{"compound": "CsRbO", "space_group": "Pmn21, #31", "method": "r2SCAN", "energy of formation [eV per atom]": -1.04}